With r2SCAN, we obtain for Hf1 Ir5 Y4 (P4/mmm) a bulk modulus of 151 GPa. Calculations on the (100) surface of SrPd2Bi2 (P21/m) (ending in Bi over SrPdBi) with r2SCAN+rVV10 yield an outer atoms move out from slab middle (Bi) of 0.05 Å. With r2SCAN, we obtain for erbium ruthenate (Fd-3m) a Curie Weiss temperature without 4f moments of -425 K. With r2SCAN, we obtain for Rh4 Sn1 V1 Zn2 (P4/mmm) a field gradient Vzz (Sn) of -0.03 ×10²¹ V/m². With r2SCAN+U, we obtain for Cl1 Cs1 Mn2 O7 V2 (Pma2) an energy above hull of 3 meV/atom and a density of 3.72 g/cm³. Calculations on NiPd3Te2 (Ibam) with r2SCAN yield an electrons per atom (filled shells, Te 5p) of 4.1 and a band centre from the Fermi level (filled shells, Te 5p) of -4.59 eV. With HSE06, we obtain for Sc2AlCrO6 (R3) a theoretical band gap of 5.23 eV. With r2SCAN, we obtain for In1 N2 Zr4 (Cmcm) a resistivity times mean free path along worst axis of 37.3 ×10⁻¹⁶ Ω m². When bulk TeO2 (P41212) is measured, the optical gap is 3.5 eV. With HISS, we obtain for the (101) surface of alpha-TeO2 (P41212) (12.2 Å film) a theoretical band gap of 4.27 eV. Calculations on an Ag1 Mg2 Sc1(100) slab (F-43m) (outermost layer MgAg, subsurface ScMg) with r2SCAN yield a work function of 3.62 eV. With PBEsol, we obtain for Pd (Fm-3m) (+2.4% uniaxial strain along [110]) an electron-phonon coupling constant λ of 0.347 and an electrons' mean free path at 300 K of 7.484 nm. With r2SCAN, we obtain for SmOs2Si2 (I4/mmm) a states at Fermi level with spin-orbit coupling of 0.50 per eV per atom. With r2SCAN, we obtain for Pd14CuBi (Amm2) a nearest neighbours (Pd–Cu) of 2.75 Å, a nearest neighbours (Pd–Pd) of 2.75 Å and a nearest neighbours (Pd–Bi) of 2.76 Å. With r2SCAN, we obtain for Al3 Au1 La3 Sn2 (P-62m) a shear modulus of 24.5 GPa, a Young's modulus of 65.3 GPa, a Poisson ratio of 0.33, a density of 6.74 g/cm³, a hydrostatic bulk modulus of 64.8 GPa and a universal anisotropy index of 5.6. With r2SCAN+rVV10, we obtain for an As3 Ba5(10-11) slab (P63/mcm) (outermost layer Ba, subsurface As, from the bulk band edges) a surface electron affinity of 2.44 eV. With r2SCAN, we obtain for ZrPt2Cu (I4/mmm) a lowest optical phonon at the zone centre (negative if imaginary) of 114.4 cm⁻¹.